First-principles data

BaNiF6 (barium hexafluoronickelate(IV)) [#166]; r2SCAN; convex hull distance ΔE_hull 0.0 meV/atom; cohesive energy (E_coh) 4.27 eV per atom; mass per unit volume 4.78 g/cc
Ag2Se2SnTe [#36], Sb dopant on a Sn site; r²SCAN+rVV10 with HSE06 band edges; (0/+) CTL above the VBM 0.33 eV; donor ionization energy (0/+) 0.42 eV; acceptor ionization energy (−/0) 0.45 eV; (−/0) CTL below the CBM 0.30 eV
P2Sr2Zn [#72], H interstitial defect, in the growth that favours it most; r²SCAN+rVV10 with HSE06 band edges; energy of defect formation with the Fermi level at the gap centre 1.15 eV
CIn2Pd2Rh4 [#123]; r2SCAN; ω_p 3.50 eV; RMS Fermi velocity 2.94 ×10⁵ m/s; product of resistivity and mean free path 12.7 ×10⁻¹⁶ Ω m²; minimum plasma frequency 3.43 eV; plasma frequency along the direction where it is highest 3.53 eV; ρλ product along the best axis 12.4 ×10⁻¹⁶ Ω m²